PBEsol+DMFT run on tetragonal GdRu2Si2 (I4/mmm) finished: linear specific heat coefficient γ = 5.835 mJ/(mol K²)
PBEsol+DMFT run on Co3Ni (R-3m), (11-20) surface, 3.7 Å film finished: linear specific heat coefficient γ = 130.80 mJ/(mol K²)
r2SCAN meta-GGA run on orthorhombic IrTiV2 (Ama2) finished: hull distance = 42 meV per atom, E_coh per atom = 5.86 eV per atom, DOS at the Fermi level = 0.73 per eV per atom, γ_bare = 6.88 mJ/(mol K²), calculated density = 10.06 g cm⁻³, spin-orbit-corrected formation energy per atom = -0.581 eV per atom
r2SCAN meta-GGA run on hexagonal Ta4Zn3 (P6/mmm) finished: hull distance = 0.0 meV per atom, E_coh per atom = 5.31 eV per atom, DOS at the Fermi level = 0.37 per eV per atom, γ_bare = 6.09 mJ/(mol K²), calculated density = 13.73 g cm⁻³, spin-orbit-corrected formation energy per atom = -0.127 eV per atom
r2SCAN meta-GGA run on Ta4Nb3Re (P4/mmm) finished: hull distance = 24 meV per atom, E_coh per atom = 7.47 eV per atom, DOS at the Fermi level = 0.98 per eV per atom, γ_bare = 18.56 mJ/(mol K²), calculated density = 14.09 g cm⁻³, spin-orbit-corrected formation energy per atom = -0.133 eV per atom
r²SCAN+U run on Cu2RhO2(SeO4) (C2/c) finished: hull distance = 151 meV per atom, DOS at the Fermi level = 0.41 per eV per atom, γ_bare = 9.6 mJ/(mol K²), calculated density = 6.05 g cm⁻³
PBEsol+DMFT run on tetragonal AgAuTi (I4mm) finished: linear specific heat coefficient γ = 8.409 mJ/(mol K²)
r2SCAN meta-GGA run on orthorhombic CaS3Sb (Pnma) finished: hull distance = 104 meV per atom, E_coh per atom = 3.74 eV per atom, DOS at the Fermi level = 0.21 per eV per atom, γ_bare = 2.50 mJ/(mol K²), calculated density = 3.90 g cm⁻³, spin-orbit-corrected formation energy per atom = -1.033 eV per atom
PBEsol+DMFT run on tetragonal LaN2Ni2Sr (P-4m2) finished: linear specific heat coefficient γ = 13.134 mJ/(mol K²)
PBEsol+DMFT run on Hf4Fe (I4/m), (100) surface, 3.8 Å film finished: linear specific heat coefficient γ = 86.05 mJ/(mol K²)
PBEsol+DMFT run on hexagonal RuSc6Se2 (P-62m) finished: linear specific heat coefficient γ = 17.559 mJ/(mol K²)
r²SCAN+rVV10 run on tetragonal Ba2Bi3InPt4 (P-4m2) finished: hull distance = 31 meV per atom, E_coh per atom = 4.62 eV per atom, DOS at the Fermi level = 0.57 per eV per atom, γ_bare = 13.3 mJ/(mol K²), calculated density = 11.7 g cm⁻³, spin-orbit-corrected formation energy per atom = -0.619 eV per atom